DFT results

1. B2 TiRu (space group No. 221): DFT-PBE volume of the unit cell (2 atoms) 29.24 Å³, volume per atom 14.62 Å³